[r2SCAN+rVV10] TlS2O6F2 [P-3]: closest interlayer contact distance = 3.03 Å